Computed values

Task: estimate the r2SCAN+rVV10 and r2SCAN result for Mg4TeSe3 (space group R3m).
Answer: strongest Raman line 331 cm-1, strongest Raman line percent of area 24, strongest Raman line efficiency 21 ×10⁻⁹ per cm per sr, total Raman efficiency 89 ×10⁻⁹ per cm per sr and mean electronic permittivity 4.48

Q: What does HSE give for Pa2MnCoO8 (space group I-4)?
A: The sizes of the largest moments within atomic spheres (Mn) is 3.25 μB, the sizes of the largest moments within atomic spheres (Co) is 2.99 μB and the sizes of the largest moments within atomic spheres (O) is 0.14 μB.

Q: What does r²SCAN give for ZrPd6Zn (space group P4/mmm)?
A: The shear modulus is 56 GPa and the Young's modulus is 152 GPa.

Task: estimate the r2SCAN+U result for CrAl19O30 (space group P1).
Answer: elastic constant (C24) -21.9 GPa, elastic constant (C25) 2.1 GPa, elastic constant (C26) 1.1 GPa, elastic constant (C34) 5.7 GPa, elastic constant (C35) -3.9 GPa and elastic constant (C36) 2.9 GPa

Task: estimate the r2SCAN+U shifted to the HSE06 gap result for KGeWO5 (space group C2/c).
Answer: calculated onset above band gap 0.30 eV, onset of direct absorption at 10 per μm 1.74 eV and efficiency of an ideal solar cell 0.5 μm thick by direct absorption 22.9 %

Task: estimate the r²SCAN result for Al3Rh2NiHf3 (space group P-62m).
Answer: calculated band gap with spin-orbit coupling 0.00 eV

Q: What does GGA-PBEsol give for HfBa2S4 (space group I4/mmm) (-1.5% (001) biaxial strain) (remark: without LO-TO splitting)?
A: The top optical phonon is 406 cm-1.

Q: What does HSE give for CuGaS2(110)/Si(110) (remark: not checked against measurements)?
A: The valence offset (film less substrate) is -0.73 eV.

Q: What does r2SCAN+rVV10 give for amorphous As43S57 (remark: a learned potential made the glass; this method failed its lab check; its conductivities tend to be low)?
A: The Allen-Feldman thermal conductivity at 300 K is 0.187 W/(m K) and the thermal diffusivity at 300 K is 0.134 mm²/s.

Task: estimate the r2SCAN+U result for Co2CaBaF8 (space group P-1).
Answer: Neel temperature 5.7 K, mean field temperature 22 K, Curie Weiss temperature -23 K, magnon bandwidth 3.9 meV, fastest magnon speed 2.2 km/s and slowest magnon speed 0.31 km/s

Q: What does HSE give for substitutional Ga on the Al site in 2H delafossite silver aluminium oxide (substitution level 1/8)?
A: The calculated widest gap near the Fermi level is 2.821 eV and the calculated gap between filled and empty levels is 2.821 eV.
As measured, undoped AgAlO2 (β, cristobalite type) has a band gap of 2.95 eV.

Q: What does r²SCAN give for Ir3Co (space group Pmmm)?
A: The elastic constant (C11) is 644 GPa, the elastic constant (C12) is 203 GPa, the elastic constant (C13) is 135 GPa, the elastic constant (C22) is 501 GPa, the elastic constant (C23) is 227 GPa and the elastic constant (C33) is 611 GPa.

Task: estimate the r²SCAN result for NaPaTiO5 (space group C2/c).
Answer: mean electron mass 26.00 m_e

Task: estimate the r2SCAN+rVV10 result for Hg3Cs2I8 (space group Cm).
Answer: energy of formation -0.80 eV/atom

Q: What does GGA-PBEsol give for Nb2Ta3CN4 (space group P3m1) (remark: without LO-TO splitting)?
A: The top optical phonon is 687 cm-1.

Q: What does r²SCAN give for Na4Mn3PaSe8 (space group R-3m)?
A: The resistivity times mean free path along worst axis is 464 ×10⁻¹⁶ Ω m² and the spin polarisation of current is 100 %.

Task: estimate the r2SCAN with HSE06 band edges result for a missing Ca atom in Ca2(C2O4)Cl2·2H2O (space group C2/m) (Δμ from equilibrium with the host's decomposition products) (remark: further charges may be stable).
Answer: formation energy with Fermi level at valence band top (charge 0) 2.71 eV, formation energy with Fermi level at valence band top (charge -1) 6.20 eV and formation energy with Fermi level at valence band top (charge -2) 8.40 eV

Task: estimate the r²SCAN result for CoFeLaB2 (space group I-4m2).
Answer: colour CIELAB (L*) 72, colour CIELAB (a*) 4, colour CIELAB (b*) 7 and colour CIELAB (C*) 8

Task: estimate the r2SCAN+rVV10 result for non-crystalline Te0.75Se0.2Ge0.05 (remark: a learned potential made the glass).
Answer: harmonic heat capacity (100 K) 0.178 J/(g K), harmonic heat capacity (150 K) 0.197 J/(g K), harmonic heat capacity (200 K) 0.205 J/(g K), harmonic heat capacity (250 K) 0.209 J/(g K), harmonic heat capacity (300 K) 0.211 J/(g K) and harmonic heat capacity (400 K) 0.213 J/(g K)

Q: What does r²SCAN give for CuLuSeS (space group P3m1)?
A: The mean Bader basin volume (Lu) is 14.1 Å³, the mean Bader basin volume (Cu) is 14.3 Å³, the mean Bader basin volume (Se) is 26.9 Å³ and the mean Bader basin volume (S) is 28.5 Å³.

Task: estimate the GGA-PBEsol result for the (110) surface of MnRu5Ga4 (space group P4/mmm) (8.4 Å film).
Answer: work function 4.82 eV

Task: estimate the r²SCAN result for LaRhO3 (space group Cmcm).
Answer: energy above hull 65 meV/atom, cohesive energy 5.90 eV/atom and density 7.80 g/cm³
Measurements on LaRhO3 (perovskite, Pnma) find a density of 7.866 g/cm³ (from unit-cell volume).

Task: estimate the r2SCAN+rVV10 result for InSb2Se3 (space group P-3m1).
Answer: transmittance of daylight through a film 10 nm thick 28 %, plasmonic quality −ε1/ε2 at 1550 nm 0.00, reflectance at 1550 nm 41 % and contrast of the reflectance between polarisations at 1550 nm 1 points

Q: What does r2SCAN+U+rVV10 give for scacchite (manganous chloride) (space group R-3m)?
A: The isochoric specific heat at 298 K is 0.559 J/(g K).

Q: What does PBE0 give for AlB2-type vanadium diboride?
A: The isotropic shear modulus is 277 GPa, the isotropic Young's modulus is 644 GPa, the isotropic Poisson's ratio is 0.161, the elastic constant C11 is 766 GPa, the elastic constant C12 is 138 GPa and the elastic constant C13 is 122 GPa.
As measured, it has a Young's modulus of 510 GPa.

Q: What does r2SCAN+rVV10 give for ZnTe(110) on BiSe2(100)?
A: The work of separation is 0.83 J/m², the shortest distance across is 2.41 Å and the interface dipole is 0.36 eV.

Q: What does r²SCAN give for Ag3Sn on Si(001)?
A: The interface energy is 0.92 J/m².

Q: What does PET-OMat-S (machine-learned potential) give for Co4PtNi (space group P6/mmm) (at 12 GPa)?
A: The lowest optical phonon at the zone centre (negative if imaginary) is 90.44 cm⁻¹.

Q: What does r2SCAN+rVV10 with HSE06 band edges give for H vacancy in C7H6N4Zn (space group C2/c) (site 8f at 0.01 0.24 0.88)?
A: The zero phonon line (electron capture at charge +1) is 4.03 eV, the relaxation energy (electron capture at charge +1) is 0.42 eV, the mean phonon energy (electron capture at charge +1) is 100 meV, the lower bound on the Huang Rhys factor (electron capture at charge +1) is 4.2, the classical barrier to nonradiative capture (electron capture at charge +1) is 7.72 eV and the emission peak if radiative (electron capture at charge +1) is 3.61 eV.

Task: estimate the r²SCAN result for InYTeO6 (space group P-31c).
Answer: highest polar longitudinal frequency 726 cm-1

Task: estimate the r2SCAN with HSE06 band edges result for a missing Hf atom in HfTiO4 (hafnium titanate) (space group I-4m2) (at the allowed chemical potentials that minimize its formation energy) (remark: further charges may be stable; By its imaginary polar vibration the perfect crystal would distort at 0 K, and these numbers are for the undistorted form).
Answer: formation energy with Fermi level at valence band top (charge +2) 4.83 eV, formation energy with Fermi level at valence band top (charge +1) 5.64 eV, formation energy with Fermi level at valence band top (charge 0) 6.88 eV, formation energy with Fermi level at valence band top (charge -1) 8.33 eV, formation energy with Fermi level at valence band top (charge -2) 9.83 eV and formation energy with Fermi level at valence band top (charge -4) 11.49 eV

Task: estimate the r2SCAN+U+rVV10 result for CsKCuCl4 (space group P21/m).
Answer: nearest neighbours (Cu–Cl) 2.23 Å, nearest neighbours (K–Cl) 3.09 Å and nearest neighbours (Cs–Cl) 3.42 Å